crystal & space group & case & theory & remark & result \\
\hline
monoclinic BiIn$_{2}$GaS$_{6}$ & No. 15 & - & r2SCAN+rVV10 & - & electron density of states mass 0.86 m_e; effective density of conduction states at 300 K 2e+19 per cm³; distance to the next conduction band 0.48 eV; hole mass 1.4 m_e; hole density of states mass 2.3 m_e; effective density of valence states at 300 K 8.8e+19 per cm³ \\
hexagonal Mg$_{2}$PdSn & No. 194 & - & r²SCAN & - & reflectance (450 nm) 56 %; reflectance (550 nm) 58 %; reflectance (633 nm) 60 %; reflectance (650 nm) 60 % \\
Cu2MgCr4S8 & R-3m & - & r²SCAN & - & mean electron mass 0.78 electron masses \\
tetragonal Ag$_{2}$Ru$_{5}$ & No. 139 & in the unit cell of Ag$_{2}$Cu$_{5}$ & PBEsol & - & lowest optical phonon at the zone centre (negative if imaginary) 110.5 cm⁻¹ \\
K2AgVSe4 & Fddd & - & r2SCAN+rVV10 & has imaginary modes; without LO-TO splitting & top optical phonon 373 cm⁻¹ \\
monoclinic La$_{2}$Ta$_{2}$O$_{7}$F$_{2}$ & No. 12 & - & r²SCAN & - & energy of formation -3.66 eV per atom \\
monoclinic HgIrCl$_{6}$ & No. 5 & freestanding sheet, 1-layer & rev-vdW-DF2 & - & cleavage energy 0.22 J/m² \\
tetragonal La$_{2}$CuAu$_{3}$Pb$_{4}$ & No. 115 & - & SCAN+rVV10 & doubtful: it includes the strain energy of another functional's geometry & energy of formation -0.50 eV per atom \\
trigonal Yb$_{2}$O$_{2}$Se & No. 164 & - & r²SCAN & - & shear modulus 56.3 GPa; Young's modulus 144 GPa; Poisson ratio 0.28; density 9.13 g/cm³; hydrostatic bulk modulus 106 GPa; universal anisotropy index 0.20 \\
orthorhombic ZnGeO$_{3}$ & No. 38 & under uniaxial strain of +2.4% in the [010] direction & r2SCAN+D3(BJ)-ATM & - & lowest optical phonon at the zone centre (negative if imaginary) 74.60 cm⁻¹; mean electronic relative permittivity 3.140; long-wavelength refractive index (mean over directions) 1.772 \\
orthorhombic Y$_{3}$AlO$_{6}$ & No. 36 & - & HSE06 with spin-orbit coupling where it matters, over all directions & - & mean electron mass 0.58 electron masses \\
orthorhombic WO$_{2}$F$_{2}$ & No. 26 & free holes & r2SCAN with spin–orbit coupling & - & Seebeck coefficient at 900 K (doping 1e+18 per cm³) 719 μV/K; Seebeck coefficient at 900 K (doping 1e+19 per cm³) 521 μV/K; Seebeck coefficient at 900 K (doping 1e+20 per cm³) 322 μV/K; Seebeck coefficient at 900 K (doping 1e+21 per cm³) 125 μV/K \\
trigonal PtAu$_{2}$Sn$_{6}$ & No. 162 & - & r²SCAN & - & width of hyperbolic range 0.00 eV; mean interband ε2 from 800 to 2500 nm 59 \\
orthorhombic CdZnSeTe & No. 25 & +3% biaxial strain parallel to (001), zero out-of-plane strain & Hartree-Fock & - & calculated band gap 7.14 eV \\
pseudowollastonite-type SrSiO$_{3}$ & - & (11$\bar{1}$) facet, top layer half a plane of O, then SiO, half a plane of O and Sr & r²SCAN & - & filled surface states above valence top 0.87 eV; empty surface states below conduction bottom 0.27 eV; tensile surface stress averaged over directions -0.1 N/m \\
BaSnCl4 & P4/mmm & - & AM05 & - & calculated band gap 2.54 eV \\
rhombohedral SrHgO$_{2}$ & No. 166 & n-type carriers & r2SCAN with spin–orbit coupling & - & highest power factor over relaxation time (with a coefficient of at least 100 microvolt per K, 300 K) 4.2 ×10¹⁰ W/(m K² s) \\
non-crystalline Te-Se-Sb (38 at.% Se and 23 at.% Sb, balance Te) & - & - & r2SCAN with HSE06's shift & a learned potential made the glass & refractive index at 1550 nm 4.258 \\
rhombohedral SrCa$_{3}$Pt$_{6}$Cu$_{2}$ & No. 160 & - & PET-OMat-S (machine-learned potential) & - & shear modulus (Hill average) 47.79 GPa; Young's modulus (Hill average) 125.1 GPa; highest zone-centre vibration of the computed cell 226.8 cm⁻¹; energy of mixing from Ca2Pt3Cu and Sr2Pt3Cu in the R-3m structure 4.655 meV/atom; Poisson's ratio (Hill average) 0.309; longitudinal speed of sound in a polycrystal 3.955 km/s \\
tetragonal LaBiTe & No. 129 & - & r2SCAN+rVV10 & - & bulk modulus 57 GPa \\
monoclinic Fe$_{3}$Ni$_{6}$Ga & No. 11 & - & r²SCAN & - & states at the Fermi level 0.59 per eV per atom \\
interface between PtGe and GaSb (110) & - & - & r2SCAN with HSE06 band edges & this method failed a lab check: a barrier's change between two contacts on one III–V crystal; this method failed a lab check: a barrier's change between two nitrides or other such compounds on Si or Ge & electron barrier 0.43 eV; hole barrier 0.11 eV \\
orthorhombic Ba(H$_{2}$PO$_{4}$)$_{2}$ & - & - & r²SCAN & - & electrons per atom (filled shells, Ba 5p) 6.0; band centre from the valence band top (filled shells, Ba 5p) -9.71 eV; electrons per atom (filled shells, H 1s) 0.4; band centre from the valence band top (filled shells, H 1s) -7.35 eV; electrons per atom (filled shells, P 3p) 1.1; band centre from the valence band top (filled shells, P 3p) -4.90 eV \\
tetragonal NaCd$_{2}$InS$_{4}$ & No. 121 & - & HSE06 & - & calculated smallest direct gap 2.522 eV; hole mass (harmonic mean over directions) 0.551 m_e \\
orthorhombic CeIr$_{3}$Si$_{2}$ & No. 74 & - & r²SCAN & - & field gradient Vzz (Si) -2.87 ×10²¹ V/m²; field gradient's asymmetry (Si) 0.84 \\
monoclinic Ca$_{2}$ScTaO$_{6}$ & No. 11 & - & r²SCAN & - & nearest neighbours (Ta–O) 1.97 Å; nearest neighbours (Sc–O) 2.04 Å; nearest neighbours (Ca–O) 2.28 Å \\
rhombohedral Y$_{2}$NiRh$_{3}$ & No. 166 & - & r²SCAN & - & field gradient Vzz (Y) 0.05 ×10²¹ V/m²; field gradient's asymmetry (Y) 0.00; field gradient Vzz (Ni) -1.13 ×10²¹ V/m²; field gradient's asymmetry (Ni) 0.00; quadrupole coupling size (Ni) 4.43 MHz; highest NQR line (Ni) 2.21 MHz \\
monoclinic MgMn$_{2}$Zn$_{3}$S$_{2}$Se$_{4}$ & No. 8 & - & PBEsol & - & energy of formation -0.66 eV per atom \\
double perovskite Ba$_{2}$ScOsO$_{6}$ & - & - & r²SCAN & - & energy of formation -2.79 eV per atom \\
Sc2Se2S & C2/m & interstitial Sc & r2SCAN with HSE06 band edges & further charges may be stable & transition level above valence band (+3/+2) 1.40 eV; transition level below conduction band (+3/+2) 0.13 eV \\
monoclinic NbOBrI$_{2}$ & No. 12 & - & HSE06+D3 & - & lattice constant a 14.60 Å; lattice constant b 3.830 Å; lattice constant c 12.47 Å; density 4.809 g/cm³; mean distance to the nearest neighbour 2.363 Å; β of the conventional cell 118.7 ° \\
cubic Fr$_{2}$LiTlCl$_{6}$ & No. 225 & - & r2SCAN+rVV10 & - & electrons per atom (filled shells, Tl 6s) 1.0; band centre from the valence band top (filled shells, Tl 6s) -5.64 eV; electrons per atom (filled shells, Tl 6p) 1.3; electrons per atom (filled shells, Cl 3p) 5.6; band centre from the valence band top (filled shells, Cl 3p) -0.95 eV \\